DFT (r2SCAN) gives Ti2VCu (P4/mmm) a resistivity times mean free path along worst axis of 23.0 ×10⁻¹⁶ Ω m² and a spin polarisation of current of -8 %.

DFT (r2SCAN) gives AuAg3 (#59) a permittivity at 633 nm (ε1) of -16 and a permittivity at 633 nm (ε2) of 3.4.

DFT (r2SCAN) predicts that BaCeN2 (P63/mmc) has a density of 6.88 g/cm³, an energy above competing phases of -92 meV/atom and a cohesive energy of 5.17 eV/atom.

r2SCAN+rVV10 predicts that P63/mmc Co(0001) on F-43m CdTe(111)B has a shortest distance across of 2.52 Å and an interface dipole of -0.20 eV.

r2SCAN+rVV10 predicts that Bi2Sr3O (#63) has a states at the Fermi level of 0.15 per eV per atom.

DFT (r2SCAN) predicts that ReCsOF6 (#14) has a quadrupole coupling size (Re) of 1485 MHz, a highest NQR line (Re) of 445 MHz, a field gradient Vzz (O) of -6.86 ×10²¹ V/m², a field gradient's asymmetry (O) of 0.03, a quadrupole coupling size (O) of 4.25 MHz and a highest NQR line (O) of 1.27 MHz.

DFT-PBEsol gives DyCd3 (#139) (+1.2% [110] uniaxial strain) a net moment of 0.00 μB/atom.

r2SCAN+rVV10 gives In2BaP2 (#194) a bulk modulus of 56 GPa.

DFT (r2SCAN) predicts that Ag3Ca6N (#14) has an energy of formation of -0.40 eV/atom.

DFT (r2SCAN) gives FeV2B2 (#127) an elastic constant (C11) of 508 GPa, an elastic constant (C12) of 96.2 GPa, an elastic constant (C13) of 181 GPa, an elastic constant (C33) of 428 GPa, an elastic constant (C44) of 249 GPa and an elastic constant (C66) of 217 GPa.

DFT (r2SCAN) predicts that a (021)-oriented Rh3Ho2Ge5 surface (#72) has a work function of 4.27 eV.

DFT (r2SCAN) predicts that NiAu6Zn12 (R-3m) has a calculated band gap with spin-orbit coupling of 0.00 eV.